Calculated properties

According to r²SCAN, tetragonal Ag1 Au2 Ba1 Si1 (No. 123) has a field gradient Vzz (Si) of -1.63 ×10²¹ V/m² and a field gradient's asymmetry (Si) of 0.00.